According to r2SCAN, Cr2PdTe6 (space group P-31m) (remark: other calculations of this phase find no net moment) has a magnetic moment of 5.32 μB per formula unit.
At the HSE06 level, RhNiCu2 (space group Fm-3m) (remark: another spin order may be lower) shows a net moment per formula unit of 1.52 μB.
According to r2SCAN, Sr2PdSn6 (space group Cmce) has a magnetic moment per formula unit of 0.00 μB.
According to HISS, BaReF6 (space group R-3m) has a total magnetic moment of 3.00 μB/formula unit.